Simulation summary

Compound & Space group & Method & Electric field gradient (EFG) V_zz at lithium nuclei [×10²¹ V/m²] & Quadrupole asymmetry parameter for lithium & Absolute value of the nuclear quadrupole coupling constant of lithium [MHz] & Highest-frequency Li NQR line [MHz] & Electric field gradient (EFG) V_zz at boron nuclei [×10²¹ V/m²] & Quadrupole asymmetry parameter for boron \\
\hline
orthorhombic BC4LiO8 & Pnma, No. 62 & r²SCAN & 0.142 & 0.88 & 0.137 & 0.077 & -0.52 & 0.78 \\